Compound, Space group, Theory, Result
monoclinic La6As2Te3Se, "C2/m, no. 12", r2SCAN+rVV10, La 5d contribution to N(EF) in states per eV per La atom 0.63; La 4f contribution to N(EF) in states per eV per La atom 0.11; As 4s contribution to N(EF) in states per eV per As atom 0.002; As 4p contribution to N(EF) in states per eV per As atom 0.057; Te 5s contribution to N(EF) in states per eV per Te atom 0.002; Te 5p contribution to N(EF) in states per eV per Te atom 0.064
orthorhombic intermetallic Y2NiRuAl, "Imm2, no. 44", r2SCAN, Y 4d contribution to N(EF) in states per eV per Y atom 0.55; Ni 3d contribution to N(EF) in states per eV per Ni atom 0.38; Ru 4d contribution to N(EF) in states per eV per Ru atom 0.58; Al 3p contribution to N(EF) in states per eV per Al atom 0.51
cubic intermetallic Ca7Y, "Fm-3m, no. 225", r2SCAN, Ca 3d contribution to N(EF) in states per eV per Ca atom 0.44; Y 4d contribution to N(EF) in states per eV per Y atom 1.20
orthorhombic intermetallic YRhIr, "Imma, no. 74", r2SCAN, Y 4d contribution to N(EF) in states per eV per Y atom 0.34; Rh 4d contribution to N(EF) in states per eV per Rh atom 0.42; Ir 5d contribution to N(EF) in states per eV per Ir atom 0.60
trigonal intermetallic Fe2Rh3, "P-3m1, no. 164", r2SCAN, Fe 3d contribution to N(EF) in states per eV per Fe atom 0.58; Rh 4d contribution to N(EF) in states per eV per Rh atom 0.80
cubic manganese titanium germanide Mn2TiGe, "Fm-3m, no. 225", r2SCAN, Mn 3d contribution to N(EF) in states per eV per Mn atom 0.63; Ti 3d contribution to N(EF) in states per eV per Ti atom 0.43; Ge 4s contribution to N(EF) in states per eV per Ge atom 0.025; Ge 4p contribution to N(EF) in states per eV per Ge atom 0.26